* LaMoO₄ (C2/c): r2SCAN+U electrons per atom (filled shells, La 5d) 1.1, band centre from the valence band top (filled shells, La 5d) -4.46 eV, electrons per atom (filled shells, La 4f) 0.2, band centre from the valence band top (filled shells, La 4f) -3.45 eV, electrons per atom (filled shells, Mo 4d) 3.5, band centre from the valence band top (filled shells, Mo 4d) -4.93 eV